| Crystal | Space group | Method | Frequency of the lowest Γ-point optical mode (negative values denote imaginary frequencies) [cm^-1] |
|---|---|---|---|
| InB3N4 | P-43m, no. 215 | PET-OMat-S (machine-learned potential) | 245.7 |